First-principles data

When the rubidium scandium chloride RbSc8Cl8 [R-3m] is calculated with r²SCAN+rVV10, the unit cell volume (hexagonal axes, Z = 3) is 1357 Å³.
We ran r2SCAN meta-GGA on the rubidium copper palladium oxide RbCu3PdO6 [P-3m1] and found that its unit cell volume is 199.0 Å³ and its number of formula units Z is 1.
When LaZrSn [I4/mmm] is calculated with DFT (PBE), the unit cell volume is 347.6 Å³ and the number of atoms in the cell is 12.
When the hafnium manganese nitride Hf2Mn2N [Cmmm] is calculated with DFT (PBEsol), the unit cell volume is 136.3 Å³ and the number of formula units Z is 2.
We ran rev-vdW-DF2 on 1T-niobium ditelluride and found that its unit cell volume (3 atoms) is 79.38 Å³ and its volume per atom is 26.46 Å³.
We ran r2SCAN meta-GGA on ZrTiCo [Imma] and found that its unit cell volume (12 atoms) is 193.6 Å³.
When the potassium lanthanum tin oxide KLaSn2O6 [P4/mmm] is calculated with DFT (PBEsol), the unit cell volume is 134.0 Å³ and the number of atoms in the cell is 10.
We ran r2SCAN meta-GGA on Hf3Mo3SiSb2 [P-62m] and found that its unit cell volume is 164.9 Å³ and its number of formula units Z is 1.
We ran DFT-LDA on Hf3WN4 [Cmmm] and found that its unit cell volume (Z = 2) is 172.1 Å³.
When Ir2PdGa3 [P4/mmm] is calculated with MS0, the unit cell volume (Z = 1) is 82.92 Å³.
When the tin hafnium tungsten sulfide SnHfWS6 [P3m1] is calculated with rev-vdW-DF2, the unit cell volume (Z = 1) is 187.3 Å³ and the volume per atom is 20.81 Å³.
We ran r2SCAN meta-GGA on MgGa2SiN4 [Pmn21] and found that its unit cell volume is 175.7 Å³ and its number of atoms in the cell is 16.
When the aluminum gallium telluride AlGa3Te10 [P1] is calculated with rVV10 (remark: doubtful: it relaxed to a cell whose proportions differ from the given one's by over 8%), the unit cell volume is 462.3 Å³, the number of formula units Z is 1 and the volume per atom is 33.02 Å³.
We ran r2SCAN meta-GGA on the palladium hafnium oxide PdHfO4 [Cmmm] and found that its unit cell volume is 139.4 Å³, its number of atoms in the cell is 12 and its volume per atom is 11.62 Å³.
We ran PET-OMat-S (machine-learned potential) on Ga3AsBi2 [Cmc21] and found that its unit cell volume is 724.6 Å³ and its number of atoms in the cell is 24.
We ran PET-MAD-S 1.6 (machine-learned potential) on PbGe9 [Cm] and found that its unit cell volume (20 atoms) is 496.7 Å³ and its volume per atom is 24.84 Å³.
When BaScF5 [C2/c] is calculated with r2SCAN meta-GGA, the unit cell volume (28 atoms) is 381.1 Å³.
When cesium-I is calculated with r²SCANh, the unit cell volume (2 atoms) is 247.2 Å³.
When LaFe2AsF4 [C2/m] is calculated with r²SCAN+U, the unit cell volume is 307.7 Å³ and the number of atoms in the cell is 16.
When the magnesium aluminum selenide MgAl2Se4 [R-3m] is calculated with r²SCANh, the unit cell volume (hexagonal axes, Z = 3) is 515.6 Å³.
We ran MACE-MPA-0 (machine-learned potential) on CuGe2As3 [Cc] and found that its unit cell volume (24 atoms) is 539.9 Å³.
When the barium titanium oxide Ba3Ti2O7 [Imm2] is calculated with rigid-ion Morse (force field) (remark: doubtful), the unit cell volume is 342.8 Å³ and the number of atoms in the cell is 24.
When the magnesium aluminum boride Mg2AlB5 [R-3m] is calculated with r2SCAN meta-GGA, the unit cell volume (hexagonal axes) is 467.0 Å³ and the number of formula units Z is 6.
When intermetallic Pd3Au4 [Immm] is calculated with EAM (force field), the unit cell volume is 224.0 Å³ and the number of formula units Z is 2.
We ran HSE12s on Ti6TaSiC4 [P-6m2] and found that its unit cell volume is 147.3 Å³ and its number of atoms in the cell is 12.
When intermetallic Sr2CuSn3 [Cm] is calculated with BEEF-vdW, the unit cell volume is 346.4 Å³, the number of formula units Z is 2 and the volume per atom is 28.87 Å³.
When AlAsSiS [P3m1] is calculated with HSE06+D3, the unit cell volume (4 atoms) is 91.37 Å³.
When the lead bismuth telluride Pb2Bi2Te5 [P3m1] is calculated with r²SCAN+rVV10, the unit cell volume is 312.9 Å³, the number of atoms in the cell is 9 and the volume per atom is 34.77 Å³.
We ran r2SCAN meta-GGA on intermetallic Mn2Pt3In2 [Cmm2] and found that its unit cell volume is 251.7 Å³ and its number of atoms in the cell is 14.
When silicon carbide [R-3] is calculated with r2SCAN meta-GGA, the unit cell volume (hexagonal axes) is 514.8 Å³ and the number of formula units Z is 18.
We ran r2SCAN meta-GGA on intermetallic Sr3Cu2In3 [C2/m] and found that its unit cell volume is 449.8 Å³ and its number of atoms in the cell is 16.
When HfZrO4 [I41/a] is calculated with PET-MAD-S 1.6 (machine-learned potential), the unit cell volume (24 atoms) is 268.8 Å³.